Simulation summary

| crystal | symmetry | theory | bulk elastic modulus [GPa] |
|---|---|---|---|
| Ca2Zn3Ga4Al | P-4m2 | r2SCAN | 67 |